r²SCAN run on LaMnPdGe2 in I-4m2 (remark: metallic, and in good metals electrons carry most of the heat) finished: bulk over shear modulus = 1.90, longitudinal sound speed = 4.74 km/s, transverse sound speed = 2.63 km/s, mean sound speed = 2.93 km/s, Debye temperature = 324 K, minimum lattice thermal conductivity = 0.77 W/(m K)